Computed values

Q: What does r2SCAN give for SnOsNb (F-43m, cubic)?
A: The D_calc is 11.07 g/cm^3, the formation energy ΔEcp relative to the most competing phases is 73 meV atom⁻¹, the cohesive energy of the solid is 6.03 eV/atom and the DOS(EF) is 1.20 per eV per atom.

Task: estimate the PBE+D3(BJ) result for an atomically thin sheet of TiS2 (P-3m1, trigonal) (2-layer).
Answer: energy of cleavage 0.56 J/m²

Q: What does r2SCAN give for Mg2CaSi2 (P4/mmm, tetragonal) (spin-paired calculation)?
A: The formation energy from the elements is -0.32 eV/atom.

Task: estimate the HSE06 with spin-orbit coupling result for BiTeI (P-3m1, trigonal).
Answer: HSE06+SOC band gap 0.00 eV and signed inversion gap at the HSE06 level (positive if normal, negative if inverted) -0.01 eV